Simulation summary

Compound	Space group	Functional	Result
Y4Co3	P-3	r²SCAN	Y 4d partial density of states at the Fermi level per eV per Y atom 0.45; Co 3d partial density of states at the Fermi level per eV per Co atom 0.31
Ba16Pt3Au5	Cm, monoclinic	r²SCAN	Ba 5d partial density of states at the Fermi level per eV per Ba atom 0.52; Pt 5d partial density of states at the Fermi level per eV per Pt atom 0.039; Au 5d partial density of states at the Fermi level per eV per Au atom 0.016
Lu2CoGe2	C2/m	r²SCAN	Lu 5d partial density of states at the Fermi level per eV per Lu atom 0.47; Lu 4f partial density of states at the Fermi level per eV per Lu atom 0.003; Co 3d partial density of states at the Fermi level per eV per Co atom 0.88; Ge 4s partial density of states at the Fermi level per eV per Ge atom 0.012; Ge 4p partial density of states at the Fermi level per eV per Ge atom 0.19
MgNiB4	Cmmm, orthorhombic	r²SCAN	Ni 3d partial density of states at the Fermi level per eV per Ni atom 0.69; B 2p partial density of states at the Fermi level per eV per B atom 0.24
Ti5NbPt6	Cmmm, orthorhombic	r²SCAN	Ti 3d partial density of states at the Fermi level per eV per Ti atom 0.96; Nb 4d partial density of states at the Fermi level per eV per Nb atom 1.06; Pt 5d partial density of states at the Fermi level per eV per Pt atom 0.23
KHg	P-1, triclinic	r²SCAN	Hg 5d partial density of states at the Fermi level per eV per Hg atom 0.003
Zr3AuS	Cmcm, orthorhombic	r²SCAN	Zr 4d partial density of states at the Fermi level per eV per Zr atom 1.17; Au 5d partial density of states at the Fermi level per eV per Au atom 0.20; S 3p partial density of states at the Fermi level per eV per S atom 0.039
CuNi2Se4	Fd-3m	r²SCAN	Cu 3d partial density of states at the Fermi level per eV per Cu atom 0.26; Ni 3d partial density of states at the Fermi level per eV per Ni atom 0.36; Se 4p partial density of states at the Fermi level per eV per Se atom 0.52
Sc4Ru2CuZn	R-3m, rhombohedral	r²SCAN	Sc 3d partial density of states at the Fermi level per eV per Sc atom 0.57; Ru 4d partial density of states at the Fermi level per eV per Ru atom 0.30; Cu 3d partial density of states at the Fermi level per eV per Cu atom 0.13; Zn 3d partial density of states at the Fermi level per eV per Zn atom 0.014
Sr2Ca3As3	P63/mcm, hexagonal	r2SCAN+rVV10	Sr 4d partial density of states at the Fermi level per eV per Sr atom 0.029; Ca 3d partial density of states at the Fermi level per eV per Ca atom 0.13; As 4s partial density of states at the Fermi level per eV per As atom 0.005; As 4p partial density of states at the Fermi level per eV per As atom 0.026
CuPd2Te2	Ibam, orthorhombic	r²SCAN	Cu 3d partial density of states at the Fermi level per eV per Cu atom 0.17; Pd 4d partial density of states at the Fermi level per eV per Pd atom 0.48; Te 5s partial density of states at the Fermi level per eV per Te atom 0.032; Te 5p partial density of states at the Fermi level per eV per Te atom 0.71
V5MoRh2	Amm2, orthorhombic	r²SCAN	V 3d partial density of states at the Fermi level per eV per V atom 1.08; Mo 4d partial density of states at the Fermi level per eV per Mo atom 0.21; Rh 4d partial density of states at the Fermi level per eV per Rh atom 0.62